First-principles data

## SiSn (P-6m2)
SevenNet-0+D3(BJ) (machine-learned potential) results
conventional cell volume: 107.4 Å³
number of atoms in the cell: 4

## Bi2EuCa2 (P-3m1, no. 164)
r2SCAN+rVV10 results
volume of the unit cell: 182.7 Å³
number of formula units Z: 1